First-principles data

Calculations on the V_Ga-Al_Ga associate in monoclinic InGaZnO4 (IGZO) (space group P2/m) (ordered alloy phase) with r2SCAN (remark: the host may rearrange around Al_Ga–v_Ga(0); Al_Ga–v_Ga can rearrange into a lower defect) yield a charge-state transition level (0/2-) referenced to the VBM of 0.51 eV.